Calculated properties

Ba₂Sr₃O(O₂)₄ (C2) / r2SCAN meta-GGA / net spin moment 0.00 μB per atom
Cs₃NbF₇ (cesium niobium fluoride) (Cm) / r2SCAN meta-GGA / net spin moment 0.09 μB per atom
La₃Ni₄P₄ (lanthanum nickel phosphide) (Immm) / r2SCAN+rVV10 / net spin moment 0.00 μB per atom
Fe-Ir compound FeIr (P6₃/mmc) / r2SCAN meta-GGA / net spin moment 0.00 μB per atom
K4Y3NpS8 (R-3m) / r2SCAN+rVV10 / net spin moment 0.25 μB per atom
CaFeAs₂O₇ (P2₁/c) / r2SCAN+U / net spin moment 0.00 μB per atom
Mn-Fe-Ga compound MnFeGa₂ (P4/mmm) / r2SCAN meta-GGA / net spin moment 0.18 μB per atom
FeP3O11 (C2/c) / r2SCAN+U / net spin moment 0.00 μB per atom
Li₂(O₂)Br₂ (C2/m) / r2SCAN+rVV10 / net spin moment 0.00 μB per atom
U₂SbAsSe₂ (P2₁/m), periodic 2/2 multilayer / DFT (PBEsol) / net spin moment 0.81 μB per atom
K-Ba-Pt compound K₂Ba₆Pt₃ (P3̄m1) / r2SCAN+rVV10 / net spin moment 0.00 μB per atom
YIr2Si (P63/mmc) / r2SCAN+rVV10 / net spin moment 0.00 μB per atom